Simulation summary

[BEEF-vdW, on RPBE's structures] ZnMo₂O₄ (Ima2), (110) slab: adsorption energy of O by BEEF-vdW = -1.25 eV, adsorption energy of N by BEEF-vdW = -0.21 eV, adsorption energy of N less that of O by BEEF-vdW = 1.03 eV
[revTPSS] Mg₃Co₂Ga₇ (C2/c): density = 5.84 g/cm³, states at Fermi level = 0.39 per eV per atom
[r²SCAN] Ca₃Zn₃Te₂O₁₂ (Ia3̄d): distance to the next valence band = 0.00 eV
[r²SCAN] Mo3Ir (Pm-3n), (100) surface: surface energy = 3.00 J/m2
[HSE06] PbScF₇ (P1̄): calculated least direct gap = 4.85 eV
[r2SCAN+U] Sr₃CoTi₂O₉ (P3̄m1): rms displacement along one axis at 298 K (Sr) = 0.076 Å, rms displacement along one axis at 298 K (Co) = 0.048 Å, rms displacement along one axis at 298 K (Ti) = 0.060 Å, rms displacement along one axis at 298 K (O) = 0.083 Å
[r2SCAN+rVV10 shifted to the HSE06 gap] Ba(OH)I·4H₂O (P1̄): refractive index at long wavelengths = 1.66, electronic permittivity = 2.75, refractive index at 589 nm = 1.68, birefringence at long wavelengths = 0.018, birefringence at 589 nm = 0.019, Abbe number = 37
[r2SCAN+rVV10] La5As4Br (I4/m): nearest neighbours (La–As) = 2.98 Å, nearest neighbours (La–Br) = 3.08 Å
[PBEsol] ZnGa2S2Te2 (C2): mean electron effective mass = 0.23 m_e
[r²SCAN] SrPtAuAl₅ (Imm2): states at the Fermi level = 0.24 per eV per atom
[HSE06 with spin–orbit coupling] Sn₃S₄ (R3̄m), positive charge carriers (holes): Seebeck coefficient at 300 K (doping 1e+18 per cm³) = 10 μV/K, Seebeck coefficient at 300 K (doping 1e+19 per cm³) = 10 μV/K, Seebeck coefficient at 300 K (doping 1e+20 per cm³) = 12 μV/K, Seebeck coefficient at 300 K (doping 1e+21 per cm³) = 9 μV/K
[r²SCAN] PrNd₄N₅ (I4): hole mass (in the ab plane) = 0.59 m_e, hole mass (along c) = 0.46 m_e
[HSE06 with spin–orbit coupling] Rb₂Be₂Si₂O₇ (Pnn2), n-type carriers: highest power factor over relaxation time (600 K) = 8.1 ×10¹⁰ W/(m K² s), highest power factor over relaxation time (900 K) = 15 ×10¹⁰ W/(m K² s)
[r2SCAN+rVV10] C₁₀H₆Br₆HgN₂ (C2/m): electrons per atom (filled shells, H 1s) = 0.7, band centre from the valence band top (filled shells, H 1s) = -6.43 eV, electrons per atom (filled shells, Br 4p) = 5.2, band centre from the valence band top (filled shells, Br 4p) = -2.16 eV
[r²SCAN] orthorhombic CuGeO₃, (001) slab: surface ionization energy = 7.04 eV
[HSE06] C18H12CuKN2O2 (P-1), (011) surface, ending in H (out of COH) over H (out of CH2), C (out of CuC2NH), CH (out of C4H), C (out of CH2), N, 2 H (out of CH2), 3 C (out of C4H), CuCNH (out of CuC2NH), CH (out of CH2), C, 2 C, CO (out of COH) and C2H, from the bulk band edges: surface ionization energy = 4.29 eV